Simulation summary

DFT (r2SCAN) run on ScFeGe (space group P4/nmm) finished: logarithmic derivative of the magnetic moment with respect to volume = 0.58, bulk modulus B = 107 GPa
r²SCAN+rVV10 run on SmYbSe3 (space group Cmcm) (remark: 4f moments left out) finished: logarithmic derivative of the magnetic moment with respect to volume = -0.47, bulk modulus B = 66.9 GPa
DFT (r2SCAN) run on Gd4Hf3O12 (space group P-1) finished: logarithmic derivative of the magnetic moment with respect to volume = 0.02, bulk modulus B = 170 GPa
DFT (r2SCAN) run on Nb2Co2Pt (space group P4/mbm) finished: logarithmic derivative of the magnetic moment with respect to volume = 5.96, bulk modulus B = 223 GPa